formula; space group; functional; remark; magnetic moment [μB per formula unit]
CrCuNa4F8; P4/mmm; r²SCAN; another spin order may be lower; 4.45